| Formula | Method | Band edge's slope at 300 K (conduction edge at a fixed lattice) [meV/K] | Band edge's zero point shift (conduction edge at a fixed lattice) [meV] | Band edge's shift at 300 K (conduction edge at a fixed lattice) [meV] |
|---|---|---|---|---|
| orthorhombic CaSnO₃ | r²SCAN | -0.27 | -157 | -200 |